Calculated properties

## W4Mo (space group I4/m), (100) surface
r2SCAN meta-GGA results
surface energy: 3.78 J/m²

## Bi3BO6 (space group Pnma)
r2SCAN meta-GGA results
electrons per atom (filled shells, Bi 6s): 1.8
band centre from the valence band top (filled shells, Bi 6s): -8.69 eV
electrons per atom (filled shells, Bi 6p): 1.4
band centre from the valence band top (filled shells, Bi 6p): -4.10 eV
electrons per atom (filled shells, B 2p): 1.0
band centre from the valence band top (filled shells, B 2p): -5.55 eV

## α-AgSbS2 (space group C2/c), Ag vacancy, site 4e at 0 0.49 0.25
r²SCAN with HSE06 band edges results
transition level above valence band (+1/-1): 0.19 eV
transition level below conduction band (+1/-1): 1.93 eV

## La3GaO6 (space group Cmc21)
HSE06 hybrid DFT results
calculated least direct gap: 5.62 eV
calculated band gap with spin-orbit coupling: 5.47 eV

## Sr(IO3)2·H2O (space group C2/c), electron transport
r²SCAN with spin–orbit coupling results
highest power factor over relaxation time (300 K): 13 ×10¹⁰ W/(m K² s)
highest power factor over relaxation time (600 K): 29 ×10¹⁰ W/(m K² s)
highest power factor over relaxation time (900 K): 38 ×10¹⁰ W/(m K² s)

## KTaS5 (space group P21/c), As_S, site 4e, (x, y, z) = (0.45, 0.08, 0.05), μ limit with the lowest defect E_form
r²SCAN with HSE06 band edges results
formation energy with Fermi level at valence band top (charge +1): 1.20 eV
formation energy with Fermi level at valence band top (charge 0): 1.83 eV
formation energy with Fermi level at valence band top (charge -1): 3.00 eV

## LN-type ZnTiO3, Co_Zn
HSE06 hybrid DFT results
transition level above valence band (0/-1): 4.11 eV
transition level below conduction band (0/-1): 0.46 eV

## PrNdO2Br2 (space group P4mm)
r²SCAN+rVV10 results
distance to the next valence band: 0.00 eV

## Yb3Co4Ge13 (space group Pm-3n)
r2SCAN meta-GGA results
density: 8.57 g/cm³

## LaCuSi (space group P63/mmc)
DFT (PBEsol) results
formation energy: -0.62 eV per atom

## MgCdZn2Te4 (space group I-4)
HSE06 hybrid DFT results
calculated band gap: 2.25 eV

## NbV3Te8 (space group Cm)
r²SCAN+rVV10 results
calculated layer band gap: 0.00 eV

## Mo2CrRuN4 (space group P-3m1), 9% unlike-species pairs, P-3m1 ordering
optB86b-vdW results
remark: doubtful: it includes the strain energy of another functional's geometry
energy relative to the P-3m1 order with 18% unlike pairs: 85.47 meV/atom

## VAlB (space group Cmcm)
r²SCAN, harmonic results
top of the phonon spectrum by r2SCAN: 858 cm⁻¹
lowest phonon among the waves that double the cell (negative if imaginary) by r2SCAN: 133 cm⁻¹
ratio of the lowest phonon gap's upper edge to its lower (1 if there is no gap) by r2SCAN: 1.08
harmonic heat capacity per volume at 298 K by r2SCAN: 2.795 MJ/(m³·K)

## La6IrI10 (space group P-1)
r²SCAN+rVV10 results
electrons per atom (filled shells, La 5d): 2.0
band centre from the valence band top (filled shells, La 5d): -3.08 eV
electrons per atom (filled shells, La 4f): 0.2
band centre from the valence band top (filled shells, La 4f): -2.80 eV
electrons per atom (filled shells, Ir 5d): 7.7
band centre from the valence band top (filled shells, Ir 5d): -2.98 eV

## SrPd4SbAs2 (space group P4/mmm)
r2SCAN meta-GGA results
remark: metallic, and in good metals electrons carry most of the heat
bulk over shear modulus: 3.64
longitudinal sound speed: 4.14 km/s
transverse sound speed: 1.86 km/s
mean sound speed: 2.09 km/s
Debye temperature: 231 K
minimum lattice thermal conductivity: 0.60 W/(m K)

## LiLaGeO4 (space group Pbcn)
r2SCAN meta-GGA results
distance to the next valence band: 0.00 eV

## W2PdPt3 (space group Pmm2)
r2SCAN meta-GGA results
volume: 15.1 Å³ per atom

## Ca3Pd2Au4 (space group C2/m)
r2SCAN meta-GGA results
states at the Fermi level per eV per atom of its element (Ca 3d): 0.29
states at the Fermi level per eV per atom of its element (Pd 4d): 0.23
states at the Fermi level per eV per atom of its element (Au 5d): 0.087

## Ag2ZnSiSSe3 (space group Cm), in the Ag2CdSiSSe3 lattice
MACE-MPA-0 (machine-learned potential) results
bulk modulus: 37 GPa

## W (110) deposited on Li-terminated LiAlO2 (101) (γ-LiAlO2 type)
r²SCAN+rVV10 results
remark: this method failed a lab check: a work of adhesion's change between two substrates
work of separation: 1.15 J/m²
work of adhesion (at most twice the metal's surface energy): 1.15 J/m²
contact angle: 135 degrees

## LaPtGe3 (space group P2/m)
r2SCAN meta-GGA results
electrons per atom (filled shells, La 5d): 2.2
band centre from the Fermi level (filled shells, La 5d): -2.69 eV
electrons per atom (filled shells, La 4f): 0.2
band centre from the Fermi level (filled shells, La 4f): -1.98 eV
electrons per atom (filled shells, Pt 5d): 8.9
band centre from the Fermi level (filled shells, Pt 5d): -4.07 eV

## tetragonal BaWO4
LAK results
isotropic shear modulus: 27.9 GPa
isotropic Young's modulus: 73.7 GPa
isotropic Poisson's ratio: 0.318
elastic constant C11: 104 GPa
elastic constant C12: 60.6 GPa
elastic constant C13: 48.2 GPa

## RhIr2Zn5 (space group I4/mmm)
r2SCAN meta-GGA results
permittivity at 633 nm (ε1): -2.3
permittivity at 633 nm (ε2): 21

## NiCrO(PO4) (space group C2/c)
r²SCAN+U results
bulk modulus: 177 GPa

## amorphous Hf44Zr32Al16Ta8 oxide
r²SCAN+rVV10 results
remark: a learned potential made the glass
electronic dielectric constant: 4.29
static dielectric constant: 19.8

## CrTi2F9 (space group C2)
r²SCAN+U results
density: 2.98 g/cm³
energy above competing phases: 13 meV/atom

## Y4TlS2 (space group Cmcm)
r2SCAN meta-GGA results
volume: 25.1 Å³ per atom

## MgFeRu2C (space group P4/mmm)
r²SCAN with spin–orbit coupling results
orbital moments (spins along a, Fe): 0.046 μB

## TiNb2Mo6 (space group P-1)
r2SCAN meta-GGA results
absorption of a small sphere in water (400 to 700 nm): 11 μm²/μm³
absorption of a small sphere in water (700 to 1350 nm): 3.4 μm²/μm³

## CaTi4(PO4)6 (space group R-3), holes
HSE06 with spin–orbit coupling results
remark: The holes are so heavy that they may hop rather than move in bands, which the calculation assumes
highest power factor over relaxation time (300 K): 6.0 ×10¹⁰ W/(m K² s)
highest power factor over relaxation time (600 K): 5.1 ×10¹⁰ W/(m K² s)
highest power factor over relaxation time (900 K): 4.6 ×10¹⁰ W/(m K² s)

## CsRe(PO4)2 (space group P-3)
r2SCAN meta-GGA results
magnetic moment: 0.00 μB per atom